With PET-MAD-S 1.6+D3(BJ) (machine-learned potential), we obtain for half-Heusler HfPtGe (+2.4% [001] uniaxial strain) an energy relative to the unstrained cell of 3.440 meV/atom and a uniaxial stress, positive in tension of 2.404 GPa.
With Stillinger-Weber (force field), we obtain for Cd8SSeTe6 [Pmm2] (+1% biaxial strain in the (100) plane) an energy relative to the unstrained cell of 1.632 meV/atom and a mean in-plane stress, positive in tension of 0.815 GPa.